Simulation summary

compound; space group; system; theory; density of electronic states g(E) within roughly 0.4 eV on either side of the Fermi level [states/eV per atom]
Ta5Al3; Cmmm; Nb substituting for Ta (site 1 of 3), 1 in 20; HSE; 0.441
CuGa2Ti6; No. 189; neutral vacant Ti site (13-fold site), 27-site supercell; HSE12s; 0.729
AgAu5Sb4Sn4; No. 2; under 1 GPa pressure; SOGGA; 0.384
S3Se3Sn2Ta; No. 156; -; HSEsol; 0.193
MoSi2-type PdTi2; -; Cd-on-Ti substitution, substitution level 1/18; r2SCAN+D3(BJ)+SOC; 0.787
Cu2In2PdPtZr2; No. 47; SL with (m, n) = (2, 2); AM05; 0.437
Nb5Se4; No. 87; Bi-on-Nb substitution (7-fold site), substitution level 1/15; SG4; 0.545
Pt2Ta; No. 139; -; r²SCAN; 0.364